DFT results

Within r²SCAN, Co1 Rh2 Ru1 (P4/mmm) is found to have an imaginary part of the interband dielectric function at 3 eV of 19 and an imaginary part of the interband dielectric function at 5 eV of 4.9.